First-principles data

Task: estimate the r²SCAN result for silver tin diselenide [P4/mmm, no. 123].
Answer: band centre from the Fermi level (filled shells, Se 4p) -3.06 eV

Q: What does r²SCAN give for MnPa2SeS4 [C2/m, no. 12]?
A: The band centre from the Fermi level (filled shells, Se 4p) is -3.61 eV, the electrons per atom (filled shells, S 3p) is 4.5 and the band centre from the Fermi level (filled shells, S 3p) is -4.01 eV.

Q: What does r²SCAN+rVV10 give for TiSbSe4 [C2/m, no. 12]?
A: The band centre from the Fermi level (filled shells, Se 4p) is -2.62 eV.

Q: What does r²SCAN give for europium iridium phosphide (EuIrP) [P213, no. 198]?
A: The band centre from the Fermi level (filled shells, P 3p) is -4.49 eV.